Calculated properties

Cu7FeO48Y24 (P-1) was studied in r2SCAN+U, where its shear modulus equals 68 GPa and its Young's modulus equals 178 GPa.